Computed values

Tl2RaS2 (R-3m) was studied in r²SCAN+rVV10, where its calculated spin-orbit-corrected direct band-gap energy equals 1.76 eV.
Rb6HgS4 (P63mc) was studied in r²SCAN+rVV10, where its calculated spin-orbit-corrected direct band-gap energy equals 1.87 eV.
Within r²SCAN+rVV10, YBiSe3 (P21/m) is found to have a calculated spin-orbit-corrected direct band-gap energy of 1.08 eV.
K2InSn2Cl7 (Imm2) was studied in r²SCAN+rVV10, where its calculated spin-orbit-corrected direct band-gap energy equals 2.31 eV.
Na3Tl3MgI8 (R-3m) was studied in r²SCAN+rVV10, where its calculated spin-orbit-corrected direct band-gap energy equals 3.04 eV.
Within r²SCAN+rVV10, Tl3La2ScS6 (C2/m) is found to have a calculated spin-orbit-corrected direct band-gap energy of 1.88 eV.
KSrIrH6 (F-43m) was studied in DFT (r2SCAN), where its calculated spin-orbit-corrected direct band-gap energy equals 3.29 eV.
Within DFT (r2SCAN), Hg2SiF8 (C2/m) is found to have a calculated spin-orbit-corrected direct band-gap energy of 2.92 eV.